Crystal; Symmetry; System; Theory; Remark; Formation energy [eV]
tetragonal FeAl2B2; P4/mbm; neutral native B interstitial, relative to the pure elements, supercell of 40 atoms; HSE06; doubtful: it includes the strain energy of another functional's geometry; 1.39
Pb8Se3Te5; Pmm2; neutral Te vacancy (site 2 of 3), 32-atom cell, from the pure elements; r2SCAN; -; 2.25
orthorhombic Sc4Sb3Se; Cmmm; neutral H interstitial, relative to the pure elements, supercell of 32 atoms; PBEsol; -; 0.47
rhombohedral RhPt3Pd3; R-3; neutral antisite Pd on the Pt sublattice, relative to the pure elements, supercell of 28 atoms; rev-vdW-DF2; doubtful: it includes the strain energy of another functional's geometry; 0.05
trigonal ordered WVS2.5Te1.5; P3m1; neutral W vacancy (next to 6 Te), relative to the pure elements, supercell of 36 atoms; BEEF-vdW; doubtful: it includes the strain energy of another functional's geometry; 2.12
orthorhombic Au14CuGe; Amm2; neutral Au vacancy (site 1 of 7), relative to the pure elements, supercell of 32 atoms; HSE06; doubtful: it includes the strain energy of another functional's geometry; 0.60
MgNiSi3; I4mm; neutral Si vacancy (5-fold site), 25-atom cell, from the pure elements; PBEsol; -; 1.40
Ge7S3SeTe3; P1; neutral Se vacancy, 70-atom cell, from the pure elements; SG4; doubtful: it includes the strain energy of another functional's geometry; 1.77
monoclinic Ga2NP; Cm; neutral Ga vacancy (site 1 of 4), relative to the pure elements, supercell of 32 atoms; r2SCAN; -; 2.78
tetragonal Ru2Rh9Pt; P4/mmm; neutral Rh vacancy (site 4 of 4), relative to the pure elements, supercell of 48 atoms; r2SCAN; -; 1.84
Co5Ni2Al5; C2; neutral Co vacancy (next to 2 Al, 8 Co and 2 Ni), 36-atom cell, from the pure elements; PBEsol; -; 1.56
tetragonal MgHf12Al3; P4/mmm; neutral antisite Al on the Hf sublattice (site 2 of 5), relative to the pure elements, supercell of 32 atoms; PET-OMat-S (machine-learned potential); -; -0.29
In3AlSb4; I-42m; neutral Sb vacancy, Sb-rich; r²SCAN+rVV10; -; 2.90
trigonal Sc2ZrN3; P-3m1; neutral Sc vacancy, Sc-rich chemical potentials; r2SCAN; -; 4.97
hexagonal GeSi2; P63/mmc; neutral native Ge interstitial, silicon-rich, 36 atoms/cell; LDA; doubtful: it includes the strain energy of another functional's geometry; 2.55
Na2SnF6; P42/mnm; neutral Na interstitial, 36-atom cell, from the pure elements; PBEsol+D3(BJ); doubtful: it includes the strain energy of another functional's geometry; -1.16
Sr8BiSb5; I-4; neutral Sr vacancy (site 2 of 2), 28-atom cell, from the pure elements; r2SCAN; -; 3.73
NaAg3HfS4; P-43m; neutral Ag vacancy, 36-atom cell, from the pure elements; LAK; doubtful: it includes the strain energy of another functional's geometry; 1.26
Fe14ZnGe; Cmmm; neutral Fe vacancy (site 5 of 6), 32-atom cell, from the pure elements; PBEsol; -; 2.16
Hf6CN; P-31c; neutral H interstitial, 32-atom cell, from the pure elements; r2SCAN; -; -0.72
tetragonal Nb2VW; P4/mmm; neutral antisite vanadium on the Nb sublattice, relative to the pure elements, supercell of 32 atoms; r²SCAN+SOC; "not the ground state; doubtful: it includes the strain energy of another functional's geometry"; 0.15
trigonal Mg6La2Si3; P31m; neutral antisite Si on the Mg sublattice (7-fold site), relative to the pure elements, supercell of 66 atoms; HSE06; doubtful: it includes the strain energy of another functional's geometry; 1.27
YCuIn; P-62m; neutral In vacancy, In-rich; r2SCAN; ends as Cu on In's site beside a vacancy of Cu; 1.86
tetragonal Mg2FePd9; P4/mmm; neutral Fe vacancy, relative to the pure elements, supercell of 48 atoms; MACE-MPA-0 (machine-learned potential); -; 1.54
monoclinic VSbO5; C2/c; neutral antisite Sb on the vanadium sublattice, relative to the pure elements, supercell of 28 atoms; LDA; doubtful: it includes the strain energy of another functional's geometry; 5.54
monoclinic Cu2SnS2Se; Cm; neutral Sn vacancy, relative to the pure elements, supercell of 36 atoms; LDA; doubtful: it includes the strain energy of another functional's geometry; 2.38
orthorhombic Nb14S5; Pnma; neutral Nb vacancy, Wyckoff position 4c at (0.3, 0.25, 0.53), Nb-rich limit; r2SCAN; -; 0.53
orthorhombic Ti3Nb2Ru6Al; Pmm2; neutral Nb vacancy (site 1 of 2), relative to the pure elements, supercell of 24 atoms; HSE06; doubtful: it includes the strain energy of another functional's geometry; 3.03
tetragonal TaPd6Bi; P4/mmm; neutral antisite Pd on the Bi sublattice, relative to the pure elements, supercell of 32 atoms; LDA; doubtful: it includes the strain energy of another functional's geometry; 0.26
tetragonal PtPdSn4; P4/mmm; neutral native Pd interstitial, relative to the pure elements, supercell of 24 atoms; LAK; doubtful: it includes the strain energy of another functional's geometry; 1.04
GdGaO3; Pnma; neutral Ga vacancy, Ga-rich; r2SCAN; -; 9.21
triclinic K3ReC4N4O2; P-1; neutral O vacancy, relative to the pure elements, supercell of 28 atoms; r2SCAN; -; 3.77